Computed values

We ran HSE06 hybrid DFT on LaW$_{2}$Si$_{2}$C (space group P4/mmm, #123) and found that its volume of the conventional unit cell is 97.16 Å³ and its number of formula units Z is 1.
We ran HSE06 hybrid DFT on Ga$_{2}$Al$_{3}$PAs$_{4}$ (space group R3m, #160) and found that its unit cell volume (hexagonal axes) is 672.9 Å³, its number of formula units Z is 3 and its volume per atom is 22.43 Å³.
We ran DFT (PBEsol) on D022 TiAl3 (space group I4/mmm) and found that its conventional cell volume is 124.6 Å³ and its number of atoms in the cell is 8.
When SnHfO$_{2}$S (space group P4/mmm, #123) is calculated with PET-OMat-S (machine-learned potential), the volume of the conventional unit cell is 87.25 Å³ and the number of atoms in the cell is 5.
We ran rigid-ion Morse (force field) on MgZn$_{5}$O$_{6}$ (space group P3m1, #156) and found that its cell volume is 140.4 Å³, its number of formula units Z is 1 and its volume per atom is 11.70 Å³.
When SrMgCuSi$_{2}$ (space group I-4m2, #119) is calculated with PET-OMat-S (machine-learned potential), the cell volume is 198.1 Å³ and the number of formula units Z is 2.
We ran PET-MAD-S 1.6 (machine-learned potential) on Ga3Al2As5 (space group C2/m) and found that its unit cell volume is 373.9 Å³ and its number of formula units Z is 2.
When Fe$_{12}$Pd$_{3}$Pt (space group Im-3m, #229) is calculated with DFT (PBEsol), the unit-cell volume is 395.2 Å³ and the number of formula units Z is 2.